Simulation summary

crystal	space group	functional	average hole effective mass [mₑ]
SrMgH₄	Cmc2₁, orthorhombic	r2SCAN+rVV10, averaged at 300 K	0.89
CaWN2	P63/mmc	r2SCAN, averaged at 300 K	0.23
bismuth sulfobromide (BiSBr)	P3m1, trigonal	r2SCAN+D4, averaged at 300 K	1.32
Al₂GeS₄	P3̄m1, trigonal	r2SCAN+rVV10, averaged at 300 K	1.39
GePSe	C2, monoclinic	r2SCAN+rVV10, averaged at 300 K	1.14
AgAuBr₂	C2/m, monoclinic	r2SCAN, averaged at 300 K	0.69
NaPaN₂	R3̄m, rhombohedral	r2SCAN+rVV10, averaged at 300 K	0.99
NaCl-type magnesium telluride	-	r2SCAN+rVV10, averaged at 300 K	0.58
Mg₂Mn₃Se₃S₂	I4/mmm, tetragonal	r2SCAN, averaged at 300 K	0.39
AgInP₂Se₆	R3, rhombohedral	r2SCAN+rVV10, averaged at 300 K	1.23
rubidium zirconate (Rb₂ZrO₃)	Cmcm, orthorhombic	r2SCAN, averaged at 300 K	2.33
Sr₆Si₂NH	C2/m, monoclinic	r2SCAN, averaged at 300 K	0.41
TlCuZrSe₃	Cmcm, orthorhombic	r2SCAN, averaged at 300 K	0.51
lithium hydroxide (LiOH)	P4/nmm, tetragonal	r2SCAN, averaged at 300 K	3.51
Mg₂Ga₂Se₂S₃	P3̄m1, trigonal	r2SCAN+rVV10, averaged at 300 K	2.19
ScTeI	Pmmn	r2SCAN+D4, averaged at 300 K	0.42
KMn₂AsSe	I4mm, tetragonal	r2SCAN, averaged at 300 K	0.48
TaNbSe₂Cl₂	P3m1, trigonal	r2SCAN, averaged at 300 K	1.16
copper(I) tetrabromoaluminate (CuAlBr₄)	P4̄2c, tetragonal	r2SCAN+rVV10, averaged at 300 K	4.96
BaLa₂S₄	I4̄2d, tetragonal	r2SCAN, averaged at 300 K	1.20
lutetium oxyiodide (LuOI)	P4/nmm, tetragonal	r2SCAN, averaged at 300 K	0.66
InSb2Se4Br	P3m1	r2SCAN+rVV10, averaged at 300 K	0.51
barium zincate (BaZnO₂)	P3₁21, trigonal	r2SCAN, averaged at 300 K	4.03
LuSc(BO₃)₂	P2/c, monoclinic	r2SCAN, averaged at 300 K	1.87
4H-tin disulfide	-	r2SCAN+rVV10, averaged at 300 K	1.39
NaAlSnS₄	I4̄, tetragonal	r2SCAN, averaged at 300 K	1.31
tetragonal lithium metaborate	-	r2SCAN, averaged at 300 K	1.86
Al₂Ge₂Te₅	P3̄m1, trigonal	r2SCAN+rVV10, averaged at 300 K	0.69
GaTeI	Pnnm, orthorhombic	r2SCAN+rVV10, averaged at 300 K	0.89
BiHgI₅	P4/n, tetragonal	r2SCAN+rVV10, averaged at 300 K	1.49